{"formula": "SrCuTeF", "sg": "P4/nmm, No. 129", "xc": "r2SCAN+rVV10", "magnetic moment [μB/formula unit]": 0.00}
{"formula": "AcMn3Ga4O12", "sg": "Im-3, No. 204", "xc": "r2SCAN+U", "magnetic moment [μB/formula unit]": 0.00}
{"formula": "Ba2AgS2I2", "sg": "I4/mmm, No. 139", "xc": "r2SCAN+rVV10", "magnetic moment [μB/formula unit]": 0.00}
{"formula": "Ba2FeNiO6", "sg": "P4/mmm, No. 123", "xc": "DFT-PBEsol", "magnetic moment [μB/formula unit]": 5.27}
{"formula": "Ti3CN2", "sg": "P-3m1, No. 164", "xc": "DFT-r2SCAN", "magnetic moment [μB/formula unit]": 0.00}
{"formula": "MgNiS2", "sg": "Fd-3m", "xc": "rVV10", "remark": "another spin order may be lower", "magnetic moment [μB/formula unit]": 1.63}
{"formula": "La12Co5Rh", "sg": "C2/m", "xc": "r2SCAN+rVV10", "magnetic moment [μB/formula unit]": 0.96}
{"formula": "NiHfF6", "sg": "Fm-3m", "xc": "DFT-HSE06", "remark": "the magnetic order is undecided", "magnetic moment [μB/formula unit]": 0.00}
{"formula": "Ca2Eu2Bi2O", "sg": "I4/mmm, No. 139", "xc": "r2SCAN+rVV10", "remark": "the magnetic order is undecided", "magnetic moment [μB/formula unit]": 14.0}
{"formula": "ScTi2H4", "sg": "Fd-3m", "xc": "DFT-PBEsol", "magnetic moment [μB/formula unit]": 1.00}
{"formula": "Ga2Si4O11", "sg": "P1", "xc": "DFT-r2SCAN", "magnetic moment [μB/formula unit]": 0.00}
{"formula": "CeAu2In", "sg": "Fm-3m", "xc": "DFT-r2SCAN", "remark": "other calculations of this phase find no net moment", "magnetic moment [μB/formula unit]": 1.01}
{"formula": "Mo2Te3S", "sg": "P63/mmc, No. 194", "xc": "r2SCAN+rVV10", "magnetic moment [μB/formula unit]": 0.00}
{"formula": "LiMnIrO6", "sg": "P-31c, No. 163", "xc": "DFT-PBEsol", "remark": "doubtful; another spin order may be lower", "magnetic moment [μB/formula unit]": 0.99}
{"formula": "melilite-type K2CoV2O7", "xc": "DFT-r2SCAN", "magnetic moment [μB/formula unit]": 3.0}
{"formula": "PaRuB2", "sg": "Pnma, No. 62", "xc": "DFT-r2SCAN", "remark": "the magnetic order is undecided", "magnetic moment [μB/formula unit]": 0.46}
{"formula": "Ta3FeCo7Sn", "sg": "R3m, No. 160", "xc": "DFT-PBEsol", "remark": "another spin order may be lower", "magnetic moment [μB/formula unit]": 4.40}
{"formula": "Zr9C2N4", "sg": "P-3c1", "xc": "DFT-r2SCAN", "magnetic moment [μB/formula unit]": 0.57}
{"formula": "Ge5Te6Cl8", "sg": "P-3, No. 147", "xc": "r2SCAN+rVV10", "magnetic moment [μB/formula unit]": 0.00}
{"formula": "FeNi2B2", "sg": "C2/m, No. 12", "xc": "DFT-PBEsol", "remark": "another spin order may be lower", "magnetic moment [μB/formula unit]": 1.92}
{"formula": "MgPd6SnB", "sg": "P4/nmm, No. 129", "xc": "DFT-r2SCAN", "magnetic moment [μB/formula unit]": 0.00}
{"formula": "CsAg", "sg": "Cmcm, No. 63", "xc": "HSE06+D3", "magnetic moment [μB/formula unit]": 0.00}
{"formula": "Ru2Co4Ni", "sg": "R3m, No. 160", "xc": "DFT-r2SCAN", "remark": "another spin order may be lower", "magnetic moment [μB/formula unit]": 9.06}
{"formula": "NiHf2O5", "sg": "C2/m", "xc": "r2SCAN+U", "magnetic moment [μB/formula unit]": 0.4}